With r2SCAN+rVV10, we obtain for CsVSe2 (I4122) (remark: the magnetic order is undecided) a largest atomic moment of 1.83 μB, a magnetisation of 0.16 T and a lead of parallel spins over the best other order of 3 meV per magnetic atom.
With DFT (r2SCAN), we obtain for Sr2Al3Ge4 (Cmce) a resistivity times mean free path along worst axis of 54.9 ×10⁻¹⁶ Ω m².
With r2SCAN+rVV10, we obtain for Sn₃O₅ (P2₁/c) a theoretical band gap of 0.82 eV.
With hybrid DFT (HSE06), we obtain for V_{Te} in α-gallium germanium telluride (remark: further charges may be stable) a transition level above valence band (0/-2) of 0.62 eV and a transition level below conduction band (0/-2) of 0.28 eV.